Formula & Symmetry & System & Method & Remark & Magnetic moment [μB per atom] \\
\hline
terbium disulfide & P2$_1$/c, no. 14 & - & HSE06 hybrid DFT & 4f moments left out & 0.00 \\
Mg$_2$MoB$_6$ & P6/mmm, no. 191 & - & r2SCAN meta-GGA & - & 0.00 \\
CrSeCl & P3m1, no. 156 & - & r2SCAN+rVV10 & - & 1.00 \\
CrNi2Pd & P4/mmm & - & BEEF-vdW & - & 0.57 \\
TiMn$_2$Sb & Fm-3m, no. 225 & (110) surface plane, 6.4 Å film & DFT (PBEsol) & doubtful & 0.76 \\
NaFeNbS3 & P21/m & - & r2SCAN meta-GGA & - & 0.00 \\
CoCu3Be4 & Im-3m & - & r2SCAN meta-GGA & - & 0.17 \\
Ba$_6$Ge$_2$Bi & Immm, no. 71 & - & r2SCAN meta-GGA & - & 0.09 \\